Computed values

1. ordered Ba$_{0.5}$Sr$_{0.5}$Ga (space group P4/mmm, no. 123): LDA unit-cell volume 117.0 Å³, number of atoms in the cell 4, volume per atom 29.25 Å³
2. BiBaO$_2$I (space group C2/m, no. 12): r2SCAN+rVV10 conventional cell volume (Z = 4) 496.2 Å³, volume per atom 24.81 Å³
3. Al$_2$Rh$_3$Sc (space group P-3m1, no. 164): r²SCAN unit cell volume 171.0 Å³, number of atoms in the cell 12
4. AlScSi (space group Cmcm, no. 63): GGA-PBEsol volume of the conventional unit cell 202.8 Å³, number of atoms in the cell 12
5. BiSbO$_2$S (space group P2$_1$/c, no. 14): r2SCAN+D4 unit cell volume (Z = 4) 389.4 Å³
6. germanium-I: GFN1-xTB (tight binding) unit cell volume 195.1 Å³, number of atoms in the cell 8, volume per atom 24.38 Å³
7. AuHgRb$_2$I$_6$ (space group C2/m, no. 12): r2SCAN+rVV10 volume of the unit cell 821.4 Å³, number of atoms in the cell 20, volume per atom 41.07 Å³
8. Al$_2$Fe$_{10}$Ce (space group C2/m, no. 12): r²SCAN unit cell volume 355.4 Å³, number of formula units Z 2, volume per atom 13.67 Å³
9. Ag$_3$Li$_3$PAs (space group P3m1, no. 156): GGA-PBE conventional cell volume 136.7 Å³, number of formula units Z 1
10. calcium metavanadate (space group C2/m, no. 12): r²SCAN unit cell volume 255.1 Å³, number of atoms in the cell 18
11. zircon-type lutetium orthoarsenate: MACE-MPA-0+D3(BJ) (machine-learned potential) unit-cell volume 305.1 Å³, number of formula units Z 4
12. U$_3$Tl$_2$RbS$_8$ (space group R3m, no. 160): r2SCAN+rVV10 volume of the unit cell (hexagonal axes, 42 atoms) 1322 Å³, volume per atom 31.48 Å³